Q: What does DFT-r2SCAN give for Nb3AsTe3 in P63/m?
A: The D(EF) with spin-orbit interaction is 0.35 per eV per atom.

Task: estimate the r²SCAN+rVV10 result for C32H28Cl2CuN4O2 in P-1.
Answer: hole effective mass along [001] 9.1 m_e and effective mass of holes at 12° to the bc-plane normal 49 m_e